r2SCAN run on orthorhombic Sr3Ga3Ge2 (Cmcm) finished: mean interband ε2 from 800 to 2500 nm = 17
r2SCAN run on tetragonal CaZr4Ru5 (P4/mmm) finished: mean interband ε2 from 800 to 2500 nm = 28
r2SCAN run on rhombohedral MgCu3Ga3 (R-3) finished: mean interband ε2 from 800 to 2500 nm = 17
r2SCAN run on LaPtCuSi2 (I-4m2) finished: mean interband ε2 from 800 to 2500 nm = 22
r2SCAN run on tetragonal ScZr2P2 (P4/mbm) finished: mean interband ε2 from 800 to 2500 nm = 31
r2SCAN run on tetragonal Th2Rh5Ge2 (P4/mmm) finished: mean interband ε2 from 800 to 2500 nm = 40
r2SCAN run on hexagonal Y4InN2S (P-6m2) finished: mean interband ε2 from 800 to 2500 nm = 13
r2SCAN run on tetragonal Ca2IrAu (P4/mmm) finished: mean interband ε2 from 800 to 2500 nm = 33
r2SCAN run on monoclinic Sr3Ga2Al4 (C2/m) finished: mean interband ε2 from 800 to 2500 nm = 24
r2SCAN run on monoclinic La4N2S (C2/m) finished: mean interband ε2 from 800 to 2500 nm = 19
r2SCAN run on tetragonal La2RuRh3Ge4 (P-4m2) finished: mean interband ε2 from 800 to 2500 nm = 22
r2SCAN run on HfZrPt6 (P63/mmc) finished: mean interband ε2 from 800 to 2500 nm = 22